SevenNet-0 (machine-learned potential) gives AlCr2Fe in Pmmm, orthorhombic a unit cell volume (Z = 1) of 46.36 Å³ and a volume per atom of 11.59 Å³.
GGA-PBEsol gives dibasic sodium phosphate (Na2HPO4) in Pmn21, orthorhombic a unit cell volume (Z = 2) of 209.9 Å³.